Simulation summary

crystal & symmetry & case & functional & remark & result \\
\hline
Al$_{2}$Au$_{2}$Nd & #129 & - & r²SCAN & - & N(E$_{F}$) including spin-orbit coupling 0.44 per eV per atom \\
SrCa4O5 & C2/m & electrons & HSE06+SOC & - & maximum power factor divided by relaxation time at 300 K 11 ×10¹⁰ W/(m K² s); maximum power factor divided by relaxation time at 600 K 31 ×10¹⁰ W/(m K² s); maximum power factor divided by relaxation time at 900 K 56 ×10¹⁰ W/(m K² s) \\
CuPd$_{6}$Pa & #123 & - & r²SCAN & - & ΔE$_{f}$ -0.55 eV/atom \\
a-Hf$_{35}$N$_{5}$Ta$_{60}$ & - & - & r²SCAN & a learned potential made the glass; some cells are partly ordered & mass per unit volume 14.8 g/cm3 \\
SnPtNi$_{2}$ & #123 & - & r²SCAN & - & DOS at E$_{F}$ 0.36 per eV per atom \\
1L-MoSSe/1L-PtTeS & - & - & r²SCAN+rVV10 & - & binding energy per unit area 16.8 meV/Å²; interface spacing 3.34 angstrom \\
V$_{2}$O$_{4}$F & #9 & - & r²SCAN+U shifted to the HSE06 gap & - & RI (long-wavelength limit) 2.03; optical permittivity ε$_{opt}$ 4.12; optical constant n at 589 nm 2.12; long-wavelength birefringence 0.208; optical birefringence at 589 nm 0.229; Abbe value 13 \\
CO2 & P42/mnm & at 4 GPa & DSH & doubtful: the result may have an error that comes from the set-up or the analysis & median optical transition energy E$_{med}$ 16.07 eV \\
Bi2CmO4Br & P4/mmm & - & r²SCAN & - & mean atoms-in-molecules (AIM) basin volume for Bi 20.5 Å3; average Bader volume of Cm 16.5 Å3; mean atoms-in-molecules (AIM) basin volume for O 13.4 Å3; mean atoms-in-molecules (AIM) basin volume for Br 33.5 Å3 \\
ZnRb$_{2}$I$_{4}$ & #11 & - & r²SCAN+rVV10 shifted to the HSE06 gap & - & direct absorption edge (α = 1 μm⁻¹) 4.22 eV; computed blueshift of the absorption onset from the bandgap 0.06 eV; direct absorption edge (α = 10 μm⁻¹) 4.84 eV; linear absorption coefficient (direct transitions, 589 nm) 0.00 per μm; ideal solar cell efficiency η (thickness L = 0.5 μm, direct absorption) 0.0 % \\
VC10N2H8F3 & I222 & - & r²SCAN+rVV10 & - & elastic stiffness C44 8.0 GPa; elastic stiffness C55 3.3 GPa; elastic stiffness C66 9.9 GPa \\
PdPtNi$_{6}$ & #225 & - & WC & - & net magnetization 0.57 Bohr magnetons per atom \\
Ru$_{3}$Zr$_{3}$Ge$_{2}$Si & #189 & - & r²SCAN & - & interband part of Im ε(ω) at a photon energy of 0.5 eV 18; interband part of Im ε(ω) at a photon energy of 0.75 eV 21; interband part of Im ε(ω) at a photon energy of 1 eV 17; interband part of Im ε(ω) at a photon energy of 1.25 eV 20; interband part of Im ε(ω) at a photon energy of 1.5 eV 19; interband part of Im ε(ω) at a photon energy of 2 eV 27 \\
CaLa2Co4Ga2 & C2/m & - & r²SCAN & - & atomic volume 19.9 Å^3/atom \\
InPtS$_{4}$ & #11 & - & r²SCAN+rVV10 & - & ΔE$_{f}$ -0.52 eV/atom \\
CaTeF6 & C2/m & - & HSE & - & computed lowest direct bandgap 5.76 eV; computed E$_{g}$ (with SOC) 5.40 eV; computed SOC-corrected minimum direct gap 5.42 eV \\
In$_{2}$Pd$_{2}$Ba & #139 & - & r²SCAN & - & CIELAB lightness 83; CIELAB a* (+ red, − green) 2; CIELAB b* 18; CIE 1976 a,b chroma 19 \\
α-W (110)/tetragonal TiAl$_{3}$ (112) interface, fit 4 & - & - & r²SCAN+rVV10 & - & work of separation 4.48 J m-2; shortest interatomic distance across the interface 2.52 angstrom; work function of W minus that of TiAl$_{3}$ 0.628 eV \\
a-Ge$_{23}$Se$_{42}$Te$_{35}$ & - & - & r²SCAN+rVV10 & a learned potential made the glass & average Born effective charge of Ge 2.42 e; average Born effective charge of Se -1.37 e; average Born effective charge of Te 0.05 e \\
In$_{4}$Ag$_{2}$Se$_{7}$ & #5 & bands: hse06, direction: fastest, kelvin: 300, field: 20, length: 50 & ensemble Monte Carlo (on r²SCAN's valleys corrected by HSE06) & - & maximum of the electron velocity–field curve 1.63 10⁷ cm/s; applied field needed to bring electrons to 90% of their highest drift velocity 14 kV/cm; electric field at peak electron drift velocity 19 kV/cm; drop in electron drift velocity from its peak to its value at twice the peak field 32 %; electron drift velocity at 20 kV/cm 1.63 10⁷ cm/s; electron ⟨E⟩ at 20 kV/cm 0.355 eV \\
Sn$_{2}$Zn$_{2}$Ba & #129 & neutral Va$_\text{Ba}$, Ba-rich & r²SCAN & - & ΔE$_{f}$ without atomic relaxation 3.70 eV \\
Ca$_{4}$SmO$_{10}$B$_{3}$ & #8 & - & r²SCAN shifted to the HSE06 gap & - & refractive index (589 nm, 19° from c) 1.72; n$_{b}$(589 nm) 1.73; refractive index at 589 nm for light polarized at 30° to a 1.75 \\
Ta2Ru4ZnSn & R-3m & (01-18) surface & r²SCAN & - & WF 4.50 eV \\
GaNiS$_{2}$ & #24 & double counting: fixed, bands: pbesol, kelvin: 600 & PBEsol+DMFT at 600 K with no U on the anions and a fixed double counting & - & smaller of the magnetic-ion shares of the valence and conduction band edge states in DMFT, taken as 0 when no gap exists or a wide band sets it 63 % \\